DFT results

| Compound | Symmetry | Theory | Result |
|---|---|---|---|
| In3GaN4 | P-43m | PET-OMAD-S (machine-learned potential) | unit cell volume 115.2 Å³; number of atoms in the cell 8 |
| cubic AgSc4InS8 | F-43m, cubic | DFT (r2SCAN) | unit cell volume (Z = 4) 1238 Å³ |
| hexagonal NbB2 (niobium diboride) | P63/mmc, hexagonal | DFT (PBEsol) | unit cell volume (12 atoms) 116.6 Å³ |
| inverse spinel cobalt gallate | Imma, orthorhombic | vdW-DF2 | unit cell volume (28 atoms) 314.4 Å³ |